Calculated properties

Q: What does DFT (r2SCAN) give for the (110) surface of chalcopyrite CdSnP2 [I-42d]?
A: The surface ionization potential is 5.48 eV.

Experimentally, Zn2SnO4 (Fd-3m) has a surface ionisation energy of 7.94 eV.
Q: What does DFT (r2SCAN) give for the (110) face of inverse spinel Zn2SnO4 [Imma, no. 74] (terminated by half a plane of Zn, with ZnSnO4 beneath, from the bulk band edges)?
A: The surface ionization potential is 6.12 eV.